- AgAu2TaTe4 (P-42m), interstitial H: the study of a defect in HSE06 (with r²SCAN+rVV10's lattice and size correction) defect's donor level by HSE06, below the conduction-band bottom 1.33 eV, defect's acceptor level by HSE06, above the valence-band top 0.34 eV, defect's deepest level by HSE06, from the nearer band edge 0.34 eV, formation energy of interstitial H⁺ at the valence-band top, from H2 gas, by HSE06 1.65 eV
- Sc3O4F (Cmc21), interstitial H: the study of a defect in HSE06 (with r²SCAN's lattice and size correction) defect's donor level by HSE06, below the conduction-band bottom 2.17 eV, defect's acceptor level by HSE06, above the valence-band top 4.37 eV, defect's deepest level by HSE06, from the nearer band edge 2.17 eV, formation energy of interstitial H⁺ at the valence-band top, from H2 gas, by HSE06 -2.69 eV